{"compound": "MoCoP", "space_group": "Pnma", "method": "GGA-PBE", "magnetic moment [μB/formula unit]": 0.00}
{"compound": "rhombohedral Sc3Ti5N8", "space_group": "R-3m, no. 166", "method": "GGA-PBEsol", "magnetic moment [μB/formula unit]": 0.00}
{"compound": "tetragonal Ti2RuSi", "space_group": "I4/mcm, no. 140", "method": "r²SCAN", "remark": "the magnetic order is undecided", "magnetic moment [μB/formula unit]": 1.05}
{"compound": "PtSeO3", "space_group": "P21/m", "method": "HSE06+D3", "magnetic moment [μB/formula unit]": 0.00}
{"compound": "Li2PtSb", "space_group": "F-43m", "method": "GGA-PBEsol", "magnetic moment [μB/formula unit]": 0.00}
{"compound": "monoclinic Hg2MnTcF12", "space_group": "C2/m, no. 12", "method": "HSE06+D3(BJ)", "remark": "doubtful; another spin order may be lower", "magnetic moment [μB/formula unit]": 4.00}
{"compound": "tetragonal Zr5RuSb2", "space_group": "I4/mcm, no. 140", "method": "r²SCAN", "magnetic moment [μB/formula unit]": 0.00}
{"compound": "cubic Cd4B6O13", "space_group": "I-43m, no. 217", "method": "r²SCAN+rVV10", "magnetic moment [μB/formula unit]": 0.00}
{"compound": "Sc4Co3Cu", "space_group": "P4/mmm", "method": "r²SCAN", "magnetic moment [μB/formula unit]": 1.29}
{"compound": "hexagonal YbRe2", "space_group": "P63/mmc, no. 194", "method": "r²SCAN", "magnetic moment [μB/formula unit]": 0.00}
{"compound": "monoclinic W3TcGeAs5", "space_group": "Cm, no. 8", "method": "r²SCAN", "magnetic moment [μB/formula unit]": 0.00}
{"compound": "ilmenite ZnSnO3", "method": "r²SCANh", "magnetic moment [μB/formula unit]": 0.00}
{"compound": "monoclinic FeCoO4", "space_group": "P2/m, no. 10", "method": "HSE", "remark": "another spin order may be lower", "magnetic moment [μB/formula unit]": 3.0}
{"compound": "SrMn2Sb2", "space_group": "I4/mmm", "method": "r²SCAN+rVV10", "magnetic moment [μB/formula unit]": 0.00}
{"compound": "KLiFe2O4", "space_group": "Pc", "method": "r²SCAN", "magnetic moment [μB/formula unit]": 0.00}
{"compound": "monoclinic Fe5Ni2", "space_group": "C2/m, no. 12", "method": "GGA-PBE", "magnetic moment [μB/formula unit]": 13.03}